Calculated properties

CdMgSeTe (R3m, rhombohedral) | evGW0@PBEsol | computed band gap: 1.94 eV
GdVO4 (I41/amd) | r²SCAN+D4 | energy of formation: -3.29 eV per atom
IrMgSm₂O₆ (P2₁/c, monoclinic) | DFT (r2SCAN) | mean spins with what they induce (Ir): 1 μB
Pt₃Pd₂Sr (P6/mmm, hexagonal) | DFT (r2SCAN) | absorption of a small sphere in water (400 to 700 nm): 16 μm²/μm³ | absorption of a small sphere in water (700 to 1350 nm): 4.2 μm²/μm³
WTi₅Ge₂Si₂(100) surface (Cmmm, orthorhombic), film 7.1 angstroms in thickness | r²SCAN+SOC | work function: 3.90 eV
Cu2HgSiO4 (Pmn21), -2.25% uniaxial strain along [010] | DFT-PBEsol | volume: 11.8 Å³ per atom
Ga₂Ag₃Dy (P6/mmm, hexagonal) | DFT-PBEsol | largest spin moment on one atom: 4.523 μB
V2CrGe (P42/mmc), (100) surface, ending in half a plane of V over V2Ge | DFT (r2SCAN) | work function: 4.01 eV